Calculated properties

| Formula | Symmetry | Theory | Excess of the least direct gap over the band gap by DD-r2SCANH [eV] |
|---|---|---|---|
| ordered ZnTe0.75S0.25 | #215 | DD-r2SCANH with spin-orbit coupling | 0.04 |
| Ga2CuAsTe2 | #119 | DD-r2SCANH with spin-orbit coupling | 0.00 |
| TiCaN2 | #129 | DD-r2SCANH | 0.00 |
| Mg2BaSb2 | #164 | DD-r2SCANH with spin-orbit coupling | 0.84 |
| Sc5KSe8 | #12 | DD-r2SCANH with spin-orbit coupling | 0.18 |
| AlCdCuTe3 | #8 | DD-r2SCANH with spin-orbit coupling | 0.00 |
| LuCaNaF6 | #44 | DD-r2SCANH with spin-orbit coupling | 0.06 |